[PBEsol] AlVO4 (No. 13): ⟨d⟩ from the Al site to its 6 NNs = 1.911 Å